Simulation summary

At the HSE06 level, the vacancy-Al pair (V_O–Al_Si) in zircon-type HfSiO4 (remark: some electrons of v_O(-3) may be the host's own) shows a binding energy of the complex (n-type limit, EF = Ec, energy cost of separating the pair) of -1.92 eV.
According to r2SCAN, Li4GeO4 (Cmcm) has a shortest Ge–O distance of 1.76 Å and a shortest Li–O distance of 1.90 Å.
At the r2SCAN level, Sn5Cu2Ca5 (Immm) shows a bare conduction-electron plasma energy Ep of 3.60 eV, a smallest principal Drude plasma energy ħω_p of 3.48 eV, a position of the lowest plasmon resonance of 12.57 eV, a solar absorptance at zero transmittance of 48 %, a visible light transmittance of a 10 nm film of 27 % and an energy width ΔE of the hyperbolic window of 0.00 eV.
According to r2SCAN+U, CuHgNiF6 (P42nm) has a total magnetic moment per atom of 0.11 μB/atom.
At the r2SCAN level, In2Ag4Ba (I4/mcm) shows an ε″ (interband, 3 eV) of 8.3 and an ε″ (interband, 5 eV) of 3.9.
According to HSE06, MoOF (C2/m) has a calculated band gap of 2.75 eV.
According to r2SCAN, SnTi2CaO6 (Amm2) (at a temperature of 300 K) has a median group speed of heat-carrying modes in the direction of poorest heat conduction of 2.1 km/s and a median τph (heat carriers, lowest-κ direction) of 9.6 ps.
According to r2SCAN, Al3Zn2Ag3 (P-1) has an elastic stiffness constant C24 of -2.0 GPa, an elastic stiffness constant C25 of 2.2 GPa, an elastic stiffness constant C26 of 2.2 GPa, an elastic stiffness constant C34 of -0.5 GPa, an elastic stiffness constant C35 of 0.8 GPa and an elastic stiffness constant C36 of -3.2 GPa.
According to r2SCAN+rVV10, trigonal Ta2C(0001)/CuAu-I-type MnPt(110) has a work of interfacial separation of 5.16 J m⁻², a shortest film–substrate distance of 2.66 Å and a junction contact potential of 0.465 eV.
According to r2SCAN, SmP3O9 (C2221) has a ΔEf of -2.72 eV per atom.
According to r2SCAN, Fe3Lu on amorphous ZrO2 (remark: a learned potential made the glass) has a vacuum work function of the electrode cleaved from the insulator of 3.246 eV and a work of separation W_sep without relaxation of 3.939 J m⁻².
At the r2SCAN+rVV10 level, Be2PbCs2Se4 (C2/m) shows an average volume per atom of 27.9 A^3/atom.
At the EV93 level, Al3Ga2BAs6 (Cm) (+2.4% (010) biaxial strain) shows a hole effective mass mh* harmonically averaged over directions of 0.192 m_0.
According to r2SCAN+rVV10 shifted to the HSE06 gap, InTlCs2I4 (P2/m) has a long-wavelength limit of the optical refractive index n∞ of 2.01, a high-frequency relative permittivity of 4.03, an index of refraction n for 589 nm light of 2.10, a Δn (long-wavelength limit) of 0.031, a birefringence (λ = 589 nm) of 0.039 and a constringence of 14.
At the r2SCAN+D3(BJ)-ATM level, GaAl3O4 (C2) shows a ΔEf of -2.37 eV per atom.
According to r2SCAN+U, TiAsO4 (Cm) has a calculated direct band gap deformation potential ∂Eg,dir/∂ln V of -2.03 eV and a bulk modulus B of 80.8 GPa.